First-principles data

| compound | space group | theory | Seebeck tensor component Scc at 300 K without doping [μV K⁻¹] | Seebeck tensor component Scc at 600 K without doping [μV K⁻¹] | Seebeck tensor component Scc at 900 K without doping [μV K⁻¹] |
|---|---|---|---|---|---|
| BaMgSnSb2 | Cmc21 | HSE06+SOC | 7 | 11 | 13 |